Compound & Space group & System & Method & Remark & Result \\
\hline
LiNbPt$_6$ & P4/mmm, #123 & - & DFT (r2SCAN) & - & unscreened free-carrier plasma energy ħω_p 4.43 eV; lowest principal unscreened plasma frequency 3.87 eV; solar absorptance of an opaque sample 37 %; visible transmittance T$_{vis}$ at a film thickness of 10 nm 11 %; spectral width of the indefinite-permittivity range 0.00 eV; average interband ε₂ between 800 and 2500 nm 40 \\
hexagonal ZnIn$_2$S$_4$ & P$\bar{3}$m1, #164 & conduction electrons & r²SCAN with spin–orbit coupling & The undoped crystal's own electrons and holes change the coefficient by 10 μV/K or more up to 10¹⁸ per cm³ at 600 K and up to 10¹⁹ at 900 K, and the second set's often at heavier doping and lower temperature too. Those values hang on the gap, and on giving electrons and holes the same relaxation time. r2SCAN usually makes a gap too narrow. HSE06 gives these bands a gap of 1.00 eV & S (900 K, doping 1e+18 cm⁻³) -236 μV K⁻¹; S (900 K, doping 1e+19 cm⁻³) -231 μV K⁻¹; S (900 K, doping 1e+20 cm⁻³) -87 μV K⁻¹ \\
Sr2ZnAsP & Cmc21 & at 300 K & r²SCAN+rVV10 & - & lattice thermal conductivity along the a axis within a single 100 nm grain 1.9 W m⁻¹ K⁻¹; intragranular κ$_{lat}$ along the b axis (grain size 100 nm) 0.71 W m⁻¹ K⁻¹; intragrain lattice thermal conductivity along c for a grain size of 100 nm 1.2 W m⁻¹ K⁻¹ \\
RbSmGaH$_7$ & P2$_1$, #4 & - & DFT (r2SCAN) & - & formation enthalpy -0.39 eV/atom \\
NiMoO$_3$ & R$\bar{3}$, #148 & - & GAM & - & density of electronic states g(E) within roughly 0.2 eV on either side of the Fermi level 0.415 states/eV per atom; spin polarisation near the Fermi level 32.12 %; maximum site-projected spin moment 1.196 Bohr magnetons \\
Rb3K(SeO3)2 & P-3m1 & - & DFT (r2SCAN) & - & mean Bader effective charge Q$_B$ of Rb 0.87 e; mean Bader effective charge Q$_B$ of K 0.87 e; mean Bader effective charge Q$_B$ of Se 1.92 e; mean Bader effective charge Q$_B$ of O -1.22 e \\
Ba$_3$SeS$_2$ & P$\bar{3}$m1, #164 & for T = 600 K & r²SCAN+rVV10 & - & phononic part of the thermal conductivity for heat flow along the crystallographic a axis 2.2 W m⁻¹ K⁻¹; κ$_{ph}$ ∥ b 2.2 W m⁻¹ K⁻¹; c-axis phonon thermal conductivity k$_{ph}$ 2.5 W m⁻¹ K⁻¹ \\
(10$\bar{1}$0)-oriented Mg$_5$Rh$_2$ surface & P6$_3$/mmc, #194 & terminated by half a layer of Mg, with Mg beneath & DFT (r2SCAN) & - & shift of the outer Mg atoms toward the vacuum, relative to the slab midplane 0.07 angstrom \\
NiZn$_7$ & Fm$\bar{3}$m, #225 & - & DFT (r2SCAN) & - & density of states at the Fermi level 0.21 per eV per atom \\
ZrSiSe & P4/nmm, #129 & - & r²SCAN with spin–orbit coupling & The undoped crystal's own electrons and holes change the coefficient by 10 μV/K or more up to 10²⁰ per cm³ at 300 K, up to 10²⁰ at 600 K and up to 10²¹ at 900 K, and the second set's often at heavier doping and lower temperature too. Those values hang on the overlap, and on giving electrons and holes the same relaxation time. r2SCAN can close a real gap. HSE06 gives these bands no gap & 300 K conductivity-to-relaxation-time ratio (undoped) 69 ×10¹⁸ per Ω m s; 600 K conductivity-to-relaxation-time ratio (undoped) 97 ×10¹⁸ per Ω m s; 900 K conductivity-to-relaxation-time ratio (undoped) 130 ×10¹⁸ per Ω m s \\
amorphous Si57B43 oxide & - & - & r²SCAN+rVV10 & a learned potential made the glass; the cells have voids & optical dielectric constant 2.10; zero-frequency dielectric constant 3.57 \\
Ba$_2$Au$_3$Zn$_4$Sn & P$\bar{4}$m2, #115 & - & DFT (r2SCAN) & - & V$_{zz}$ at the Ba nucleus -0.50 ×10²¹ V/m²; η$_Q$(Ba) 0.51; Ba quadrupolar coupling magnitude 2.87 MHz; Ba NQR frequency ν$_{NQR}$ (highest line) 1.50 MHz; V$_{zz}$ at the Sn nucleus -19.9 ×10²¹ V/m²; η$_Q$(Sn) 0.00 \\
Mg$_2$Ti$_3$O$_8$ & P6$_3$mc, #186 & F substitutional on O, Wyckoff 6c, x = 0.16, y = 0.84, z = 0.27 & r²SCAN with HSE06 band edges & further charges may be stable & emission FWHM at 300 K for hole capture in charge state 0 0.59 eV \\
CsTlBr4 & P212121 & - & r²SCAN+rVV10 & - & Br 4p-band center vs. VBM (occupied states) -1.18 eV \\
BaCuAs$_2$ & Cmcm, #63 & - & DFT (PBEsol) & - & formation enthalpy -0.67 eV/atom \\
FrAmO$_2$(NO$_3$)$_3$ & R$\bar{3}$c, #167 & - & DFT (r2SCAN) & - & N–O nearest-neighbor distance 1.22 angstrom; Am–O nearest-neighbor distance 1.72 angstrom; Fr–O nearest-neighbor distance 3.26 angstrom \\
Sr$_5$Ca$_2$Mg$_4$O$_5$N$_4$ & R3m, #160 & - & hybrid DFT (HSE06) & - & computed energy gap 3.08 eV \\
Pb$_3$GeBr$_6$Cl$_2$ & C2/m, #12 & - & r²SCAN+rVV10 & - & V$_{zz}$ at the Ge nucleus -0.61 ×10²¹ V/m²; η$_Q$(Ge) 0.90; Ge quadrupolar coupling magnitude 2.89 MHz; Ge NQR frequency ν$_{NQR}$ (highest line) 0.448 MHz; V$_{zz}$ at the Cl nucleus -7.24 ×10²¹ V/m²; η$_Q$(Cl) 0.76 \\
monolayer phosphorene on Pt(111) & - & - & r²SCAN+rVV10 & - & work of adhesion W$_{adh}$ for rigid separation 3.177 J/m2; interlayer distance 2.036 angstrom; contact work function 5.847 eV; vacuum level (VL) shift due to the added sheet -1.353 eV \\
Cs$_2$MnSe$_2$ & Ibam, #72 & for T = 300 K & r²SCAN+rVV10 & - & median group velocity v$_g$ of the heat carriers in the direction of maximum thermal conductivity 1.2 km/s; median phonon lifetime (heat-carrying modes, κ$_{max}$ direction) 5.2 ps \\
Bi3In5S12 & C2/m & holes & HSE06 with spin–orbit coupling & - & S (300 K, doping 1e+18 cm⁻³) 613 μV K⁻¹; S (300 K, doping 1e+19 cm⁻³) 416 μV K⁻¹; S (300 K, doping 1e+20 cm⁻³) 227 μV K⁻¹; S (300 K, doping 1e+21 cm⁻³) 56 μV K⁻¹ \\
chalcopyrite ZnSnN$_2$ & - & - & HSE06 with spin–orbit coupling & - & equilibrium electron-hole pair density of the undoped crystal at 900 K 2.7e+16 per cm³ \\
Ag2GeF6 & P21/c & - & DFT (r2SCAN) & - & ε$_∞$ 2.40; phonon contribution to the static permittivity 3.73; index of refraction 1.55; Δn 0.012; sub-gap reflectivity R 0.047; α$_e$ 9.75 Å³ per formula unit \\
RuIrSi$_2$ & Cm, #8 & Ru-99 Moessbauer spectrometry & DFT (r2SCAN) & - & Ru Mössbauer isomer shift with respect to ruthenium metal -0.47 mm/s; ruthenium nuclear quadrupole coupling e²Qq -0.50 mm/s; V$_{zz}$ at the Ru nucleus -6.49 ×10²¹ V/m²; η$_Q$(Ru) 0.19 \\